formula, symmetry, case, theory, remark, result
AgGaTeSe, No. 9, holes, HSE06 + spin-orbit coupling, -, maximum S²σ/τ at room temperature for abs(S) ≥ 100 μV/K 4.0 ×10¹⁰ W/(m K² s); maximum S²σ/τ at 600 K for abs(S) ≥ 100 μV/K 21 ×10¹⁰ W/(m K² s)
TaFeCoPt, No. 47, -, r²SCAN, -, magnetization 0.42 T; P(EF) -79 %
Lu3TlC2, No. 194, -, r²SCAN, -, bulk modulus B0 76 GPa
IrNi3CuAl5, P4mm, "(110) surface, 6.2 Å film", HSE06, doubtful: it includes the strain energy of another functional's geometry, surface formation energy 1.71 J/m2
ScNi9In2, No. 166, -, r²SCAN, -, EFG tensor eigenvalue Vzz for Sc 3.51 ×10²¹ V/m²; asymmetry parameter η of the Sc EFG tensor 0.00; absolute value of eQV_zz/h at the scandium nucleus 18.7 MHz; highest-frequency Sc NQR line 4.00 MHz; EFG tensor eigenvalue Vzz for In 2.52 ×10²¹ V/m²; asymmetry parameter η of the In EFG tensor 0.00
Ca2InN, Cmcm, -, r²SCAN, -, pressure shift rate of the highest-frequency vibrational mode 7.3 cm-1/GPa; Gruneisen parameter of the highest phonon mode 0.72; min. Grüneisen γ (modes ≥ 50 cm-1) 0.13; bulk modulus of elasticity 47 GPa
Ba2Au3Zn, Fmmm, -, r²SCAN, -, ħω_p 4.05 eV; RMS Fermi velocity 4.92 ×10⁵ m/s; figure of merit ρ0λ 17.2 ×10⁻¹⁶ Ω m²; lowest free-carrier plasma energy 2.94 eV; highest plasma frequency ωp in any direction 4.59 eV; figure of merit ρλ along the optimal transport axis 14.3 ×10⁻¹⁶ Ω m²
BaMg2Zn2, No. 139, -, PBEsol, -, lowest ω_opt(Γ) (< 0 if imaginary) 94.88 cm^-1; phonon-limited basal-plane resistivity at room temperature 23.11 μΩ·cm; phonon contribution to the c-axis resistivity at room temperature 27.19 μΩ·cm; e-ph coupling constant 0.538; electron mean free path at room temperature 5.390 nm